triclinic K₂ZnMo₂O₈·2H₂O (P1̄) by r2SCAN+rVV10 → total spin moment per formula unit 0.00 μB
AgCrSe2 (R3m) by r²SCAN → total spin moment per formula unit 0.00 μB
orthorhombic O4 P1 V1 (Cmcm) by HSE (remark: other calculations of this phase find no net moment) → total spin moment per formula unit 2.00 μB
Nb6RhAu (Pm-3) by r²SCAN → total spin moment per formula unit 0.00 μB
rhombohedral VCl₃ (vanadium(III) chloride) (R3̄c) by AM05 → total spin moment per formula unit 2.0 μB
Sc2MnAuC (P4/mmm) by r²SCAN (remark: not the ground state) → total spin moment per formula unit 3.12 μB
Gd2Te3 (Pnma) by HSE (remark: other calculations of this phase find no net moment) → total spin moment per formula unit 14.0 μB
rhombohedral BaIrF₆ (barium hexafluoroiridate(IV)) (R3̄m) by r²SCAN → total spin moment per formula unit 1.00 μB
tetragonal B1 Ca1 F5 (I4̄m2) by HSE → total spin moment per formula unit 0.00 μB
Sr2FeOsO6 (I4/mmm) by DFT-LDA (remark: doubtful; another spin order may be lower) → total spin moment per formula unit 3.87 μB
orthorhombic CaFe₂O₄ (calcium ferrite) (Pnma) by r2SCAN+U → total spin moment per formula unit 0.00 μB
tetragonal Al3 La12 N6 Y1 (P4/mmm) by r²SCAN → total spin moment per formula unit 0.00 μB